## TlLuSe2 in R-3m
r2SCAN+rVV10 results
isochoric heat capacity (50 K): 52.8 J/(mol K)
isochoric heat capacity (100 K): 81.2 J/(mol K)
isochoric heat capacity (200 K): 94.4 J/(mol K)
isochoric heat capacity (298 K): 97.2 J/(mol K)
isochoric heat capacity (600 K): 99.2 J/(mol K)
isochoric heat capacity (1000 K): 99.6 J/(mol K)

## monoclinic Sr2Bi2O5 in P21/m
r2SCAN results
isochoric heat capacity (50 K): 55.8 J/(mol K)
isochoric heat capacity (100 K): 111.6 J/(mol K)
isochoric heat capacity (200 K): 167.4 J/(mol K)
isochoric heat capacity (298 K): 191.7 J/(mol K)
isochoric heat capacity (600 K): 215.1 J/(mol K)
isochoric heat capacity (1000 K): 220.5 J/(mol K)
experimental value: Sr2Bi2O5 (phase not stated): heat capacity = 201.9 J/(mol K) (298.15 K)

## hexagonal Hf3Cu4Si2 in P-62m
r2SCAN results
isochoric heat capacity (50 K): 55.8 J/(mol K)
isochoric heat capacity (100 K): 129.6 J/(mol K)
isochoric heat capacity (200 K): 188.1 J/(mol K)
isochoric heat capacity (298 K): 206.1 J/(mol K)
isochoric heat capacity (600 K): 219.6 J/(mol K)
isochoric heat capacity (1000 K): 222.3 J/(mol K)

## monoclinic RhNbO4 in P2/c
r2SCAN results
isochoric heat capacity (50 K): 10.8 J/(mol K)
isochoric heat capacity (100 K): 37.2 J/(mol K)
isochoric heat capacity (200 K): 84.0 J/(mol K)
isochoric heat capacity (298 K): 110.4 J/(mol K)
isochoric heat capacity (600 K): 137.4 J/(mol K)
isochoric heat capacity (1000 K): 145.2 J/(mol K)

## Cs2AgF4 in Cmce
r2SCAN results
isochoric heat capacity (50 K): 72.1 J/(mol K)
isochoric heat capacity (100 K): 118.3 J/(mol K)
isochoric heat capacity (200 K): 152.6 J/(mol K)
isochoric heat capacity (298 K): 163.1 J/(mol K)
isochoric heat capacity (600 K): 171.5 J/(mol K)
isochoric heat capacity (1000 K): 173.6 J/(mol K)

## monoclinic PdSiSeS2 in C2/m
r2SCAN+rVV10 results
isochoric heat capacity (50 K): 27.0 J/(mol K)
isochoric heat capacity (100 K): 59.0 J/(mol K)
isochoric heat capacity (200 K): 94.0 J/(mol K)
isochoric heat capacity (298 K): 108.0 J/(mol K)
isochoric heat capacity (600 K): 120.0 J/(mol K)
isochoric heat capacity (1000 K): 123.0 J/(mol K)

## CaF2 in P42/mnm
r2SCAN results
isochoric heat capacity (50 K): 13.5 J/(mol K)
isochoric heat capacity (100 K): 33.6 J/(mol K)
isochoric heat capacity (200 K): 57.0 J/(mol K)
isochoric heat capacity (298 K): 65.4 J/(mol K)
isochoric heat capacity (600 K): 72.3 J/(mol K)
isochoric heat capacity (1000 K): 73.8 J/(mol K)
experimental value: CaF2 (Fm-3m): heat capacity = 67.03 J/(mol K)

## Cr6GaAl in Pm-3
r2SCAN results
isochoric heat capacity (50 K): 34.4 J/(mol K)
isochoric heat capacity (100 K): 107.2 J/(mol K)
isochoric heat capacity (200 K): 167.2 J/(mol K)
isochoric heat capacity (298 K): 183.2 J/(mol K)
isochoric heat capacity (600 K): 195.2 J/(mol K)
isochoric heat capacity (1000 K): 198.4 J/(mol K)